| Formula | Space group | System | Method | Remark | Result | experiment |
|---|---|---|---|---|---|---|
| LiNbO3-type MnSnO3 | - | at T = 600 K | r2SCAN+U | - | median phonon MFP for thermal transport 34 nm; thermal-conductivity-weighted median phonon group velocity 3.4 km/s; median phonon scattering time for heat-carrying modes 8.0 ps | - |
| orthorhombic DyCrO3 | Pnma | - | r2SCAN+rVV10 | 4f moments left out | maximum magnetic moment on an individual atom 2.32 μB; Js 0.00 T; FM stabilisation energy against the most favourable competing order -37 meV per magnetic atom | ordered moment = 9.6 μB (orthorhombic perovskite, for Dy, neutron diffraction) |
| Y2Ir3Ge5 | Cmc21 | - | r²SCAN | - | DOS at the Fermi level (SOC included) 0.37 per eV per atom | - |
| InGa3As4 | Pm | - | SG4 | - | maximum zone-centre phonon frequency ω_max of the modelled cell 263.6 cm^-1 | - |
| orthorhombic La4CuAu3 | Pmm2 | - | r²SCAN | - | reflectance (λ = 450 nm) 41 %; reflectance (λ = 550 nm) 60 %; reflectance (λ = 633 nm) 65 %; reflectance (λ = 650 nm) 65 % | - |
| LiCl(100)/Ba3GeO(010) heterojunction | - | - | r2SCAN+rVV10 with HSE06 band edges | - | valence band offset (LiCl relative to Ba3GeO) -6.49 eV; conduction band offset (LiCl relative to Ba3GeO) 0.82 eV | - |
| amorphous W-B-Si alloy (17 at.% B and 13 at.% Si, balance W) | - | - | r²SCAN | a learned potential made the glass | density d 15.8 g/cm^3 | - |
| (111)-oriented quaternary Heusler MnFeCoGe surface | - | - | r²SCAN | - | surface energy σ 1.77 J/m² | - |